Computed values

SrS3O9 in P2_1 was studied in hybrid DFT (HSE06), where its computed band gap Eg equals 5.0 eV.

Within r2SCAN+rVV10 with HSE06 band edges, Im-3m W(110) on F-43m ZnS(110) (remark: this method failed a lab check: a barrier's change between two metals on one substrate) is found to have an n-type SBH of 0.669 eV and a p-type SBH of 2.73 eV.